Simulation summary

Calculations on P-1 HfZrO4(110) [baddeleyite (110)] on P42/mnm ZnF2(101) with r²SCAN+rVV10 yield a work per unit area to separate the interface into two free surfaces of 1.51 J m⁻², a smallest cross-interface atomic separation of 1.87 Å and an interfacial dipole energy of -1.36 eV.

With r²SCAN+rVV10, we obtain for the CuAu(101)–Si-terminated 312 MAX-structured Ti3SiC2(0001) interface a reversible work per unit area to separate the interface into two free surfaces of 2.77 J m⁻², a min(W_sep, 2γ_metal) of 2.77 J m⁻², an equilibrium contact angle of 13 degrees and an equilibrium interfacial distance d0 of 1.92 Å.

Calculations on I41/amd NbBO4(110) covered by C2/c ZnSiO3(100), coincidence cell 2 with r²SCAN+rVV10 yield a work per unit area to separate the interface into two free surfaces of 0.345 J m⁻², a smallest cross-interface atomic separation of 1.98 Å and an interfacial dipole energy of 1.28 eV.

With r²SCAN+rVV10, we obtain for the Co(0001)–orthorhombic perovskite-structured LaScO3(100) interface (remark: this method failed a lab check: a work of adhesion's change between two substrates) a reversible work per unit area to separate the interface into two free surfaces of 1.47 J m⁻², a min(W_sep, 2γ_metal) of 1.47 J m⁻² and an equilibrium contact angle of 115 degrees.

With r²SCAN+rVV10, we obtain for I4/mmm NbPd3(101) covered by Ccce AuSn4(010) a work per unit area to separate the interface into two free surfaces of 3.01 J m⁻², a smallest cross-interface atomic separation of 2.73 Å and a V_CPD of -0.430 eV.

With r²SCAN+rVV10, we obtain for Fddd TiGe2(010) on P-3m1 MgAl2C2(0001) (remark: this method failed a lab check: work of separation) a work per unit area to separate the interface into two free surfaces of 1.01 J m⁻².

With r²SCAN+rVV10, we obtain for the Fe(110)–Zr-terminated 211 MAX-structured Zr2SnC(0001) interface a reversible work per unit area to separate the interface into two free surfaces of 4.35 J m⁻², a min(W_sep, 2γ_metal) of 4.35 J m⁻², an equilibrium contact angle of 58 degrees and an equilibrium interfacial distance d0 of 2.45 Å.

Calculations on Cmc21 WP2(010) covered by Pnnm CuSe2(001) with r²SCAN+rVV10 yield a work per unit area to separate the interface into two free surfaces of 1.30 J m⁻², a smallest cross-interface atomic separation of 2.24 Å and a V_CPD of 0.159 eV.

Calculations on NiAl(110) on Mo2C(110) (ζ-Fe2N structure) with r²SCAN+rVV10 yield a reversible work per unit area to separate the interface into two free surfaces of 3.50 J m⁻², a min(W_sep, 2γ_metal) of 3.50 J m⁻², an equilibrium contact angle of 41.1 degrees and an equilibrium interfacial distance d0 of 1.87 Å.

With r²SCAN+rVV10, we obtain for Im-3m W(110) covered by C2/m TaSb2(001) a work per unit area to separate the interface into two free surfaces of 4.49 J m⁻², a smallest cross-interface atomic separation of 2.62 Å and a V_CPD of -1.21 eV.

With r²SCAN+rVV10, we obtain for F-43m BAs(111)B covered by P6/mmm ThNi2(0001) (remark: this method failed a lab check: work of separation) a work per unit area to separate the interface into two free surfaces of 2.77 J m⁻².

Calculations on P63/m Si3N4(0001) covered by Fm-3m ThO2(111) with r²SCAN+rVV10 yield a work per unit area to separate the interface into two free surfaces of 2.77 J m⁻², a smallest cross-interface atomic separation of 1.68 Å and an interfacial dipole energy of -2.05 eV.